Q: What does r²SCAN give for Ga4LaNi6 (P-6m2)?
A: The average Bader charge of La is 1.49 e, the average Bader charge of Ni is -0.29 e and the average Bader charge of Ga is 0.06 e.

Task: estimate the r2SCAN+rVV10 result for C14Cl4F6N4 (P-1).
Answer: average Bader charge of C 0.67 e, average Bader charge of N -1.23 e, average Bader charge of Cl -0.12 e and average Bader charge of F -0.67 e

Q: What does r2SCAN+rVV10 give for AuIn2Se (Cmc21)?
A: The average Bader charge of Au is -0.75 e, the average Bader charge of In is 0.81 e and the average Bader charge of Se is -0.88 e.

Q: What does r²SCAN give for InMg7Sn2 (I4/mmm)?
A: The average Bader charge of Mg is 1.37 e, the average Bader charge of In is -3.45 e and the average Bader charge of Sn is -3.08 e.

Task: estimate the r²SCAN result for Na2CdPdF6 (P21/c).
Answer: average Bader charge of Na 0.91 e, average Bader charge of Cd 1.49 e, average Bader charge of Pd 1.12 e and average Bader charge of F -0.74 e

Q: What does r²SCAN give for Ba4O12Pd3Th (R-3m)?
A: The average Bader charge of Ba is 1.62 e, the average Bader charge of Pd is 1.43 e, the average Bader charge of Th is 2.67 e and the average Bader charge of O is -1.12 e.

Q: What does r2SCAN+rVV10 give for Ag2Se6Sn3Y (C2/m)?
A: The average Bader charge of Ag is 0.39 e, the average Bader charge of Y is 1.93 e, the average Bader charge of Sn is 0.99 e and the average Bader charge of Se is -0.95 e.

Task: estimate the r²SCAN result for Ag4AuZn4 (I4/mmm).
Answer: average Bader charge of Ag -0.10 e, average Bader charge of Au -0.53 e and average Bader charge of Zn 0.23 e